amorphous In–Zn–O (30.1 at.% In, 12.3 at.% Zn and 57.5 at.% O) was studied in r2SCAN with HSE06's shift (remark: a learned potential made the glass), where its index of refraction (n) for 633 nm light equals 2.166.

amorphous Sn–Al–In–O (21.1 at.% Sn, 9.7 at.% Al, 5 at.% In and 64.2 at.% O) was studied in r2SCAN with HSE06's shift (remark: a learned potential made the glass), where its index of refraction (n) for 633 nm light equals 1.979.

Within r2SCAN with HSE06's shift, amorphous Zn73Ga13Mg8W6 oxide (remark: a learned potential made the glass) is found to have an index of refraction (n) for 633 nm light of 1.992.

Within r2SCAN with HSE06's shift, amorphous In–Al–Sn–Si–O (21.3 at.% In, 6.8 at.% Al, 5.7 at.% Sn, 4.2 at.% Si and 62 at.% O) (remark: a learned potential made the glass) is found to have an index of refraction (n) for 633 nm light of 1.958.

amorphous Zn–Ga–Sn–O (32.3 at.% Zn, 8.7 at.% Ga, 4.6 at.% Sn and 54.4 at.% O) was studied in r2SCAN with HSE06's shift (remark: a learned potential made the glass), where its index of refraction (n) for 633 nm light equals 2.016.

Within r2SCAN with HSE06's shift, amorphous Sn–Zn–Hf–O (27.6 at.% Sn, 6 at.% Zn, 1.8 at.% Hf and 64.7 at.% O) (remark: a learned potential made the glass) is found to have an index of refraction (n) for 633 nm light of 2.074.

amorphous Si:H (57 at.% Si and 43 at.% H, mass density 1.769 g cm⁻³) was studied in r2SCAN with HSE06's shift (remark: a learned potential made the glass; this method failed a lab check: refractive index), where its index of refraction (n) for 633 nm light equals 2.922.

Within r2SCAN with HSE06's shift, amorphous Hf–Mg–Ti–Si–O (21.7 at.% Hf, 8.3 at.% Mg, 4.3 at.% Ti, 1.8 at.% Si and 63.9 at.% O) (remark: a learned potential made the glass) is found to have an index of refraction (n) for 633 nm light of 2.029.

amorphous SiCN:H (45 at.% Si, 22 at.% C, 11 at.% N and 22 at.% H, mass density 2.372 g cm⁻³) was studied in r2SCAN with HSE06's shift (remark: a learned potential made the glass; this method failed a lab check: refractive index), where its index of refraction (n) for 633 nm light equals 2.603.

amorphous SiC$_{1.174}$ (mass density 2.598 g cm⁻³) was studied in r2SCAN with HSE06's shift (remark: a learned potential made the glass; this method failed a lab check: refractive index), where its index of refraction (n) for 633 nm light equals 2.907.

Within r2SCAN with HSE06's shift, amorphous Sn–In–Al–Zn–O (20.2 at.% Sn, 8.1 at.% In, 4.8 at.% Al, 3.7 at.% Zn and 63.3 at.% O) (remark: a learned potential made the glass) is found to have an index of refraction (n) for 633 nm light of 2.044.

Within r2SCAN with HSE06's shift, amorphous Sn–Zn–In–O (26.7 at.% Sn, 5 at.% Zn, 3.9 at.% In and 64.3 at.% O) (remark: a learned potential made the glass) is found to have an index of refraction (n) for 633 nm light of 2.092.